Calculated properties

| crystal | space group | case | theory | remark | result |
|---|---|---|---|---|---|
| cubic perovskite Cl3CsYb | - | +2.4% strain along the [110] axis, no transverse cell relaxation | SG4 | - | lowest q = 0 optical phonon frequency ν_opt (minus sign if imaginary) 36.09 cm^-1; mean high-frequency relative permittivity 2.826; directionally averaged long-wavelength refractive index 1.681 |
| AgCu2PS4 | Pmn2_1 | (120) surface, terminated by CuS over Ag, S and 2 S, from the bulk band edges | HSE06 | - | surface electron affinity χ 3.36 eV |
| FeLaO6TiZn | Pc | - | r2SCAN+U | - | 3d-projected electron count per Fe site in the occupied bands 5.7; occupied Fe 3d band center relative to the valence band maximum -5.49 eV; 3d-projected electron count per Ti site in the occupied bands 1.9; occupied Ti 3d band center relative to the valence band maximum -3.09 eV; 2p-projected electron count per O site in the occupied bands 5.0; occupied O 2p band center relative to the valence band maximum -2.36 eV |
| Li2O4U | Pnma | valence-band holes | r2SCAN with spin–orbit coupling | - | thermoelectric power at 300 K and a carrier density of 1e+18 cm⁻³ 733 μV K⁻¹; thermoelectric power at 300 K and a carrier density of 1e+19 cm⁻³ 534 μV K⁻¹; thermoelectric power at 300 K and a carrier density of 1e+20 cm⁻³ 336 μV K⁻¹; thermoelectric power at 300 K and a carrier density of 1e+21 cm⁻³ 140 μV K⁻¹ |
| TiVO4 | Cmmm | - | r2SCAN+U | - | largest sphere-integrated spin magnetisation 0.83 Bohr magnetons |
| LuMoO6Ra2 | Immm | - | r2SCAN+U shifted to the HSE06 gap | - | long-wavelength index of refraction 2.30; high-frequency dielectric constant 5.27; index of refraction at 589 nm 2.41; long-wavelength refractive-index anisotropy 0.048; birefringence value (Δn) at λ = 589 nm 0.578; E_onset (direct absorption, α = 1/μm) 1.60 eV |
| MoNi5Pt6 | - | thin film exposing the (001) face, ~11 Å thick ({110} of the parent tetragonal lattice) | r2SCAN | doubtful | vacuum work function 5.11 eV |
| LaPuS4Y2 | P2/m | - | r2SCAN | - | La 5d projected DOS at the Fermi level (states/eV per La atom) 0.61; La 4f projected DOS at the Fermi level (states/eV per La atom) 0.20; Y 4d projected DOS at the Fermi level (states/eV per Y atom) 0.56; Pu 6d projected DOS at the Fermi level (states/eV per Pu atom) 0.48; Pu 5f projected DOS at the Fermi level (states/eV per Pu atom) 1.75; S 3p projected DOS at the Fermi level (states/eV per S atom) 0.074 |
| SrGe2 | Pnma | (001) surface, ending in Sr over 2 Ge | r2SCAN | - | azimuthally averaged tensile surface stress 0.3 N/m |
| Na6CoBr8 | R-3m | - | r2SCAN+U+rVV10 | - | magnetic transition temperature from mean-field theory (MFT) 1.6 K; paramagnetic Curie temperature θp -4.9 K; magnon band width 0.56 meV |
| Cu2F5 | C2/c | - | r2SCAN | - | energy offset ΔE to the next same-spin valence band 0.91 eV |
| Ga2Rh3Ti | Cmmm | - | r2SCAN | - | elastic modulus c44 89.3 GPa; elastic modulus c55 89.2 GPa; elastic modulus c66 111 GPa |
| Cl3Cs2CuF | Immm | - | r2SCAN+rVV10 | - | energy offset ΔE to the next same-spin valence band 0.24 eV |
| non-crystalline HfZrOxNy (Hf:Zr = 65:35, O:N = 61:39) | - | - | r2SCAN with HSE06's shift | a learned potential made the glass | computed Eg (Tauc) 3.245 eV; index of refraction at 633 nm 2.451 |
| Ag2BaBiS4 | I-42m | - | r2SCAN+rVV10 | - | Ag 4d projected DOS at the Fermi level (states/eV per Ag atom) 0.20; Ba 5d projected DOS at the Fermi level (states/eV per Ba atom) 0.041; Bi 6s projected DOS at the Fermi level (states/eV per Bi atom) 0.038; Bi 6p projected DOS at the Fermi level (states/eV per Bi atom) 0.045; S 3p projected DOS at the Fermi level (states/eV per S atom) 0.32 |
| La2MgZr | P4/mmm | - | r2SCAN | - | Im ε_inter at ħω = 3 eV 10; Im ε_inter at ħω = 5 eV 4.2 |